Simulation summary

We ran r2SCAN on Ba3InGaSi2 [Imm2] and found that its V/N is 32.3 Å³ per atom.